Simulation summary

HISS predicts that ScNi2Si2 (I4/mmm) has a unit cell volume (Z = 2) of 135.4 Å³.
r2SCAN meta-GGA gives MnPt5Zn4 (P4/mmm) a unit cell volume of 142.7 Å³, a number of formula units Z of 1 and a volume per atom of 14.27 Å³.
DFT (PBE) predicts that NaNS2 (Imm2) has a unit cell volume (Z = 2) of 201.4 Å³.
HSE06 hybrid DFT gives Sr2CaAl (P4mm) a unit cell volume (Z = 1) of 160.7 Å³.